First-principles data

copper mercury indium sulfide Cu₂HgIn₂S₅ (space group Cm) / HSE06+D3 / magnetic moment 0.00 μB per formula unit
GeO₈P₂Yb (space group C2/c) / r²SCAN / magnetic moment 0.00 μB per formula unit
As₂KNaO₁₂Te₂ (space group P312) / r²SCAN+rVV10 / magnetic moment 0.00 μB per formula unit
Li2Co3BiO8 (space group R-3m) / r²SCAN / magnetic moment 0.00 μB per formula unit
barium holmium gallium selenide Ba₂HoGaSe₅ (space group Pnma) / HSE (remark: 4f moments left out) / magnetic moment 0.00 μB per formula unit
SmNiSi (space group I41md) / r²SCAN (remark: another spin order may be lower) / magnetic moment 5.47 μB per formula unit
Ta₆Cr₅Mn intermetallic (space group Immm) / r²SCAN / magnetic moment 3.95 μB per formula unit
MoGaO4 (space group I41md) / HSE (remark: other calculations of this phase find no net moment) / magnetic moment 1.00 μB per formula unit
Cu2InGaSeS3 (space group P1) / r²SCAN / magnetic moment 0.00 μB per formula unit
ruthenium copper silicide RuCu₃Si₃ (space group P1) / r²SCAN / magnetic moment 0.00 μB per formula unit
Nb₂O₇Si (space group P2) / r²SCAN+rVV10 / magnetic moment 0.00 μB per formula unit
calcium nickel molybdenum oxide Ca₄Ni₆MoO₁₆ (space group Fmm2) / PBE+U / magnetic moment 0.00 μB per formula unit
tantalum ruthenium hydride Ta₂RuH (space group I4/mcm) / r²SCAN / magnetic moment 0.00 μB per formula unit
tungsten rhenium sulfide WReS₄ (space group P6̄m2) / PW91 (remark: another spin order may be lower) / magnetic moment 0.55 μB per formula unit
ThCr2Si2-type As₂Ni₂Sm / r²SCAN (remark: 4f moments left out) / magnetic moment 0.00 μB per formula unit
calcium pyroniobate (space group Fd3̄m) / HSE / magnetic moment 0.00 μB per formula unit
OsO(PO4) (space group C2/c) / r²SCAN / magnetic moment 0.00 μB per formula unit
yttrium selenide Y₄Se₅ (space group I4/m) / r²SCAN / magnetic moment 0.00 μB per formula unit
iron cobalt germanide Fe₂Co₃Ge (space group P3̄m1) / r²SCAN / magnetic moment 10.89 μB per formula unit
BKMgO₃ (space group P2₁3) / r²SCAN / magnetic moment 0.00 μB per formula unit
hafnium tin oxide HfSnO₄ (space group Cmmm) / r²SCAN / magnetic moment 0.00 μB per formula unit
ZrHg intermetallic (space group P4/mmm) / r²SCAN+rVV10 (remark: the magnetic order is undecided) / magnetic moment 0.00 μB per formula unit
USi2B2 (space group I4/mmm) / r²SCAN / magnetic moment 2.78 μB per formula unit
CoNi₄ intermetallic (space group I4/m) / r²SCAN / magnetic moment 4.76 μB per formula unit
cobalt nickel germanide Co₆NiGe (space group Fm3̄m) / r²SCAN / magnetic moment 11.02 μB per formula unit
cupric chloride (space group P3̄m1) / PBE+D3 (remark: another spin order may be lower) / magnetic moment 1.00 μB per formula unit
Ti₁₆NbRu₁₅ intermetallic (space group Fm3̄m) / r²SCAN / magnetic moment 0.00 μB per formula unit
CuAl2-type iron digermanide / r²SCAN / magnetic moment 0.00 μB per formula unit
cadmium indium selenide (space group P4₁22) / r²SCAN+rVV10 / magnetic moment 0.00 μB per formula unit
NiCu intermetallic (space group R3̄m) / GGA-PBE / magnetic moment 0.45 μB per formula unit
hafnium titanium palladium antimonide Hf₂TiPd₄Sb₄ (space group Pm) / r²SCAN / magnetic moment 0.00 μB per formula unit
MoCoNi₃ intermetallic (space group Cm) / HSE / magnetic moment 2.44 μB per formula unit